Simulation summary

We ran PET-OMat-S (machine-learned potential) on Bi2RuFeO6 (space group R3, no. 146) and found that its unit-cell volume (hexagonal axes, Z = 3) is 396.9 Å³. We ran PET-OMAD-S+D3(BJ) (machine-learned potential) on MoSSe (space group P-3m1, no. 164) and found that its unit cell volume (12 atoms) is 209.1 Å³ and its volume per atom is 17.43 Å³. We ran PBE on V2CoNiSi2 (space group P-4m2) and found that its unit-cell volume is 80.83 Å³ and its number of atoms in the cell is 6. When Pb31FeSe32 (space group Pm-3m) is calculated with r²SCAN+rVV10, the unit-cell volume is 1832 Å³ and the number of formula units Z is 1. When ScIn2N3 (space group Immm) is calculated with r2SCAN, the volume of the conventional unit cell is 146.8 Å³ and the number of formula units Z is 2. We ran PBEsol on PtCuAl4 (space group Cmmm, no. 65) and found that its conventional cell volume is 200.2 Å³ and its number of formula units Z is 2. When ordered Na0.5Li0.5Ga4 (space group C2/m, no. 12) is calculated with PET-MAD-S 1.6 (machine-learned potential), the unit-cell volume (20 atoms) is 381.0 Å³. When BeCdGe2P4 (space group I-4) is calculated with TM, the unit-cell volume (Z = 2) is 312.3 Å³. When Sc2Cd (space group Fmmm) is calculated with MACE-MPA-0 (machine-learned potential), the cell volume is 280.9 Å³, the number of formula units Z is 4 and the volume per atom is 23.41 Å³. When c-Si is calculated with PBEsol, the unit cell volume (8 atoms) is 160.2 Å³. We ran HSE06 on TiIr7 (space group Fm-3m, no. 225) and found that its volume of the unit cell (Z = 4) is 451.0 Å³. We ran HSE06 on NaCaPbNbO6 (space group F-43m, no. 216) and found that its unit cell volume is 533.8 Å³ and its number of formula units Z is 4. When Cs2RbTaOF5 (space group I4mm) is calculated with r2SCAN, the unit cell volume is 415.7 Å³ and the number of atoms in the cell is 20. When TlLa3O6 (space group Ia-3, no. 206) is calculated with HSE06, the volume of the conventional unit cell is 1395 Å³ and the number of formula units Z is 8. When ZrMo3S8 (space group Imm2, no. 44) is calculated with GFN1-xTB (tight binding) (remark: doubtful: it relaxed to a cell whose proportions differ from the given one's by over 8%), the unit cell volume is 448.3 Å³, the number of formula units Z is 2 and the volume per atom is 18.68 Å³. When Cd6Co (space group R-3, no. 148) is calculated with PBEsol, the volume of the conventional unit cell (hexagonal axes) is 387.7 Å³ and the number of formula units Z is 3. We ran r²SCAN+D3(BJ) on NbS2 (space group R-3m) and found that its unit cell volume (hexagonal axes, 9 atoms) is 178.4 Å³ and its volume per atom is 19.82 Å³. When NbRu2Al (space group Fm-3m, no. 225) is calculated with BLYP, the conventional cell volume (Z = 4) is 246.6 Å³ and the volume per atom is 15.41 Å³. We ran PET-MAD-S 1.6 (machine-learned potential) on LiCuIn2Te4 (space group I-4, no. 82) and found that its volume of the unit cell is 504.1 Å³ and its number of formula units Z is 2. When SrCaPb2O6 (space group Pmc21, no. 26) is calculated with HSE06, the unit-cell volume is 281.2 Å³, the number of formula units Z is 2 and the volume per atom is 14.06 Å³. We ran r2SCAN on LaTaC2 (space group P4/nmm, no. 129) and found that its volume of the conventional unit cell is 132.3 Å³ and its number of atoms in the cell is 8. When 1T-HfTe2 (space group P-3m1) is calculated with vdW-DF2, the unit cell volume is 105.7 Å³ and the number of atoms in the cell is 3. When SrGe2 (space group P-3m1) is calculated with r²SCAN+D4, the unit cell volume (3 atoms) is 75.33 Å³ and the volume per atom is 25.11 Å³. When PdAgZnAl (space group P-43m, no. 215) is calculated with r2SCAN, the unit cell volume is 238.4 Å³ and the number of formula units Z is 4.